Calculations on hexagonal K2GeF6 in P63mc with r²SCAN yield an EFG tensor eigenvalue V_zz for Ge of 0.48 ×10²¹ V/m², an asymmetry parameter of the electric field gradient at Ge of 0.00, a Ge NQCC (absolute value) of 2.28 MHz and a frequency of the uppermost Ge NQR line of 0.381 MHz.
Calculations on TlAg2CdCl8 in P2/m with r2SCAN+rVV10 yield a nearest-neighbour Ag–Cl distance of 2.53 Å, a nearest-neighbour Tl–Cl distance of 2.59 Å and a nearest-neighbour Cd–Cl distance of 2.62 Å.